When Na2AuP (Cmcm) is calculated with HSE, the computed Eg is 0.79 eV.

We ran HSE on cubic BiAuCa and found that its computed Eg is 0.00 eV.

We ran PBE+D3 on NO2BrF6 (Cm) and found that its computed Eg is 3.61 eV.

We ran GGA-PBEsol on the Li-Ag-Al compound Li2AgAl (F-43m) (on the lattice of Li2AgIn) and found that its computed Eg is 0.00 eV.

When ordered Hf0.5Ti0.5N(100) surface (P4/nmm) (7.8 Å film) is calculated with GGA-PBEsol, the computed Eg is 0.00 eV.

When Nb2Hg3O2F8 (P1) is calculated with HSE, the computed Eg is 2.48 eV.

We ran PBE+D4 on cubic diamond (C) (+1.6% uniaxial strain along [001], other dimensions held) and found that its computed Eg is 4.28 eV. Experiment gives unstrained C (diamond, Fd-3m) a band gap of 5.4 eV (298 K).

We ran HSE06@PBE on Cs2GeF6 (Fm-3m) and found that its computed Eg is 8.69 eV.

We ran revPBE on platinum ruthenium nickel germanide (PtRuNi2Ge4) (Pm) and found that its computed Eg is 0.00 eV.

We ran HSE on WNbBe18O22F3 (P1) and found that its computed Eg is 0.00 eV.

We ran r²SCAN on CSi7 (I-42m) and found that its computed Eg is 0.59 eV.

When iron selenide (FeSe2) (Pnnm) (on the lattice of FeTe2) is calculated with GGA-PBE, the computed Eg is 0.00 eV. In the lab, unstrained FeSe2 (orthorhombic, Pnnm) shows a band gap of 1.0 eV.